First-principles data

- ZnO (P3m1, no. 156): PET-OMat-S (machine-learned potential) unit cell volume (10 atoms) 124.0 Å³
- BeAl₂O₄ (Fd3̄m, no. 227): PBE volume of the conventional unit cell (Z = 8) 468.2 Å³, volume per atom 8.360 Å³
- ZrTi₂HfO₈ (Cmmm, no. 65): HSE06 cell volume (24 atoms) 274.2 Å³, volume per atom 11.43 Å³
- Sc2TeSe (Cm): PBEsol unit cell volume (32 atoms) 711.6 Å³, volume per atom 22.24 Å³
- Zr₂Rh₄NiIr (Cmmm, no. 65): MACE-MPA-0 (machine-learned potential) unit-cell volume 246.1 Å³, number of atoms in the cell 16, volume per atom 15.38 Å³
- La2PdCuGe2 (P-6m2): PBEsol unit cell volume 131.2 Å³, number of formula units Z 1
- Rh4AuSn3 (P4/mmm): BEEF-vdW volume of the unit cell 137.9 Å³, number of atoms in the cell 8
- GaSb (P4₂/mnm, no. 136): SevenNet-0 (machine-learned potential) unit cell volume (Z = 4) 253.8 Å³, volume per atom 31.73 Å³
- Rb₂LiIrCl₆ (I4/m, no. 87): PBEsol unit cell volume (20 atoms) 472.1 Å³
- TbFeO3 (Pnma): PBE+D3 conventional cell volume 226.2 Å³, number of formula units Z 4
- HfZrTiSe₆ (Cm, no. 8): rev-vdW-DF2 unit cell volume 428.1 Å³, number of atoms in the cell 18
- BaSrPd₃P₃ (Immm, no. 71): r2SCAN unit cell volume 637.8 Å³, number of formula units Z 4
- TaVC₂ (P6̄m2, no. 187): PBEsol unit-cell volume 47.10 Å³, number of atoms in the cell 4, volume per atom 11.78 Å³
- YHfO₃F (P2₁/c, no. 14): r²SCANh unit cell volume (24 atoms) 305.5 Å³, volume per atom 12.73 Å³
- α-Sr₃(PO₄)₂: HSE06 unit cell volume (hexagonal axes) 501.9 Å³, number of atoms in the cell 39
- SrLuCuS₃ (Cmcm, no. 63): HSE06 volume of the conventional unit cell 510.2 Å³, number of formula units Z 4
- In3O (P6322): PBEsol cell volume V (8 atoms) 164.2 Å³
- B2 PtAl (Pm3̄m, no. 221): PW91 volume of the unit cell (Z = 1) 29.62 Å³, volume per atom 14.81 Å³
- Cu₂Mo₄O₁₃ (P1̄, no. 2): r2SCAN unit cell volume (Z = 1) 272.3 Å³
- RhCo₂ (P3̄m1, no. 164): PBEsol unit cell volume 69.86 Å³, number of formula units Z 2, volume per atom 11.64 Å³
- SrSiTeO₆ (P312, no. 149): r²SCAN+rVV10 unit-cell volume 114.2 Å³, number of atoms in the cell 9
- ordered Mg₀.₅Hg₀.₅Te (Pmn2₁, no. 31): PET-OMat-S (machine-learned potential) unit cell volume (8 atoms) 285.1 Å³, volume per atom 35.64 Å³
- VBAsO (P4/nmm, no. 129): r2SCAN unit-cell volume 109.6 Å³, number of formula units Z 2
- InAl4P5 (R3m): SOGGA unit cell volume (hexagonal axes) 636.7 Å³, number of atoms in the cell 30
- PtPb₄ (P4/nbm, no. 125): PET-OMat-S (machine-learned potential) volume of the unit cell (Z = 2) 287.7 Å³
- CuGaAl₂O₅ (P2₁/m, no. 11): r2SCAN unit-cell volume 358.9 Å³, number of formula units Z 4, volume per atom 9.970 Å³
- Co₂PtNiAl₂ (P4mm, no. 99): vdW-DF2 volume of the unit cell (Z = 1) 79.41 Å³
- ZnSiN₂ (R3̄m, no. 166): PBEsol unit cell volume (hexagonal axes) 148.1 Å³, number of formula units Z 3, volume per atom 12.34 Å³
- H₂HfWO₆ (R3̄, no. 148): r2SCAN unit cell volume (hexagonal axes, Z = 3) 270.5 Å³
- CsBrF₆ (R3̄, no. 148): HSE06 cell volume (hexagonal axes, 24 atoms) 459.6 Å³
- YAuSb (P6₃/mmc, no. 194): r2SCAN cell volume (12 atoms) 295.2 Å³
- Mg₂Zn₂STe₃ (R3m, no. 160): PET-OMAD-S (machine-learned potential) cell volume (hexagonal axes) 672.9 Å³, number of formula units Z 3